compound, symmetry, method, remark, formation energy [eV per atom]
ZnHg2Cd2Se2S3, Cm, TM, doubtful: it includes the strain energy of another functional's geometry, -0.41
ZrMn2P2, I4/mmm, GGA-PBEsol, -, -0.95